Computed values

compound & space group & theory & interband ε2 (0.5 eV) & interband ε2 (0.75 eV) & interband ε2 (1 eV) & interband ε2 (1.25 eV) & interband ε2 (1.5 eV) & interband ε2 (2 eV) \\
\hline
Sr$_2$Pt$_4$CuSn$_3$ & #115 & r2SCAN meta-GGA & 76 & 41 & 24 & 20 & 18 & 9.4 \\